DFT results

| Formula | Symmetry | Case | Method | Remark | Result |
|---|---|---|---|---|---|
| CaGa2Se4 | I422 | Li_Ca, at the defect's most favorable μ limit | r2SCAN+rVV10 with HSE06 band edges | further charges may be stable | defect formation energy at the valence band maximum (q = +1) 1.56 eV; defect formation energy at the valence band maximum (q = 0) 1.06 eV; defect formation energy at the valence band maximum (q = -1) 1.41 eV |
| rock salt MgSe | Fm-3m | H_i, at the defect's most favorable μ limit | r2SCAN with HSE06 band edges | - | defect formation energy at the valence band maximum (q = +1) 0.68 eV; defect formation energy at the valence band maximum (q = -1) 5.23 eV |
| Mg2HgZnSe4 | I-42m | Zn vacancy, in the growth that favours it most | r2SCAN+rVV10 with HSE06 band edges | further charges may be stable | defect formation energy at the valence band maximum (q = +4) 1.55 eV; defect formation energy at the valence band maximum (q = +2) 1.00 eV; defect formation energy at the valence band maximum (q = 0) 2.03 eV; defect formation energy at the valence band maximum (q = -1) 2.90 eV; defect formation energy at the valence band maximum (q = -2) 4.04 eV |
| K3Al2As3 | P21/m | As_Al, at the defect's most favorable μ limit | r2SCAN+rVV10 with HSE06 band edges | further charges may be stable | defect formation energy at the valence band maximum (q = +1) 0.84 eV; defect formation energy at the valence band maximum (q = 0) 1.32 eV; defect formation energy at the valence band maximum (q = -1) 2.68 eV; defect formation energy at the valence band maximum (q = -2) 3.84 eV; defect formation energy at the valence band maximum (q = -3) 5.97 eV; defect formation energy at the valence band maximum (q = -4) 8.04 eV |
| Ag4CdSi2S7 | Cc | V_Ag, 4a site at x = 0.22, y = 0.3, z = 0.08, growth conditions giving the lowest defect formation energy | r2SCAN with HSE06 band edges | further charges may be stable | defect formation energy at the valence band maximum (q = +1) 0.80 eV; defect formation energy at the valence band maximum (q = -1) 1.15 eV |
| ordered Hg0.25Cd0.75Te | I-42m | F_Te, at the defect's most favorable μ limit | r2SCAN+rVV10 with HSE06 band edges | - | defect formation energy at the valence band maximum (q = +1) 0.82 eV; defect formation energy at the valence band maximum (q = -1) 2.32 eV |
| Cu2TiTe3 | C2/m | Mg_Cu, Wyckoff 4i, x = 0.05, y = 0, z = 0.15, growth conditions giving the defect its lowest formation energy | r2SCAN with HSE06 band edges | - | defect formation energy at the valence band maximum (q = +1) 0.84 eV; defect formation energy at the valence band maximum (q = 0) 1.12 eV |
| Al4CO4 | Cmc21 | Mg_Al, 4a site at x = 0, y = 0.06, z = 0, growth conditions giving the lowest defect formation energy | r2SCAN with HSE06 band edges | further charges may be stable | defect formation energy at the valence band maximum (q = +1) 3.02 eV; defect formation energy at the valence band maximum (q = 0) 2.60 eV; defect formation energy at the valence band maximum (q = -1) 5.21 eV |
| Cu3VTe3S | R3m | Pm_Cu, at the defect's most favorable μ limit | r2SCAN with HSE06 band edges | further charges may be stable | defect formation energy at the valence band maximum (q = +2) 2.30 eV; defect formation energy at the valence band maximum (q = +1) 2.30 eV |
| Sr2Bi2O2Se3 | C2/m | V_Se, Wyckoff 4i, x = 0.37, y = 0, z = 0.29, growth conditions giving the defect its lowest formation energy | r2SCAN with HSE06 band edges | further charges may be stable | defect formation energy at the valence band maximum (q = +2) -0.33 eV; defect formation energy at the valence band maximum (q = +1) 0.51 eV; defect formation energy at the valence band maximum (q = 0) 1.28 eV |
| ordered MgTe0.8Se0.2 | P3m1 | V_Te, Wyckoff 1b, x = 1/3, y = 2/3, z = 0.82, at the chemical potential limit most favourable to the defect | r2SCAN+rVV10 with HSE06 band edges | further charges may be stable | defect formation energy at the valence band maximum (q = +2) -1.50 eV; defect formation energy at the valence band maximum (q = +1) 0.12 eV; defect formation energy at the valence band maximum (q = 0) 1.66 eV; defect formation energy at the valence band maximum (q = -1) 4.46 eV; defect formation energy at the valence band maximum (q = -2) 7.32 eV |
| antifluorite Na2Se | - | Br_Se, at the defect's most favorable μ limit | r2SCAN+rVV10 with HSE06 band edges | - | defect formation energy at the valence band maximum (q = +1) -2.25 eV; defect formation energy at the valence band maximum (q = 0) 0.71 eV |
| ordered Mg0.2Zn0.8S | P3m1 | Li_Zn, 1a site at x = 0, y = 0, z = 0.8, growth conditions giving the lowest defect formation energy | r2SCAN with HSE06 band edges | further charges may be stable | defect formation energy at the valence band maximum (q = +1) 1.38 eV; defect formation energy at the valence band maximum (q = 0) 1.14 eV; defect formation energy at the valence band maximum (q = -1) 1.54 eV |
| DyAl3C3 | P63/mmc | Al vacancy, site 4f at 1/3 2/3 0.63, in the growth that favours it most | r2SCAN with HSE06 band edges | By its imaginary polar vibration the perfect crystal would distort at 0 K, and these numbers are for the undistorted form | defect formation energy at the valence band maximum (q = -3) 5.13 eV |
| Os2Si3 | Pbcn | As_Si, defect on 8d at 0.13, 0.4, 0.4, under the growth conditions where it forms most easily | r2SCAN with HSE06 band edges | - | defect formation energy at the valence band maximum (q = +1) -0.16 eV; defect formation energy at the valence band maximum (q = 0) 1.26 eV |
| PtAs2 | Pa-3 | P on As's site, in the growth that favours it most | r2SCAN with HSE06 band edges | - | defect formation energy at the valence band maximum (q = 0) 0.17 eV |